Crystal	Symmetry	System	Functional	Remark	Average electron effective mass [m0]	lab value
rhombohedral Mn<sub>2</sub>SeS	R-3m, rhombohedral	-	r2SCAN+rVV10	-	1.45	-
rock-salt CsF	Fm-3m	-	DFT-LDA	-	0.39	-
hexagonal LiNa<sub>3</sub>S<sub>4</sub>	P-6m2, hexagonal	-	GGA-PBEsol	-	0.41	-
zinc-blende InP	F-43m	+1% biaxial strain in the (111) plane	GGA-PBEsol	-	0.04	unstrained InP (F-43m): electron mass = 0.08 m_e (300 K)
tetragonal AlGaScN<sub>3</sub>	I4mm, tetragonal	shear strain of +4.5% between the [110] and [001] directions	GGA-PBEsol	doubtful	0.24	-
monoclinic MoWTe<sub>4</sub>	Cm, monoclinic	-	BLYP	doubtful	0.48	-
cubic boron arsenide	F-43m, cubic	+3% (001) biaxial strain	GLLB-SC	-	0.30	-
cubic Cu<sub>3</sub>VSe<sub>4</sub> (copper vanadium selenide)	P-43m, cubic	-	r²SCAN	-	1.64	-